Compound & Space group & System & Theory & Remark & Theoretical band gap E$_g$ [eV] \\
\hline
Rh$_2$RuPaH & No. 123 & - & r2SCAN & - & 0.00 \\
WIn$_6$O$_{12}$ & No. 148 & - & HSE06 & - & 3.76 \\
Tl$_2$CsBS$_3$ & No. 11 & - & HSE06 & - & 2.51 \\
C4H24B2MgN4 & P21212 & - & HSE06 & - & 7.60 \\
WMoCa$_6$O$_{12}$ & No. 148 & - & HSE06 & - & 4.16 \\
AlB$_3$P$_3$As & No. 8 & - & vdW-DF-C09 & - & 0.56 \\
NiPd$_4$Ru$_4$ & No. 139 & uniaxial strain ∥ [001]: +1% & LDA & - & 0.00 \\
Y$_2$Pr$_2$BBr$_5$ & No. 12 & - & HSE06 & 4f levels left out & 0.00 \\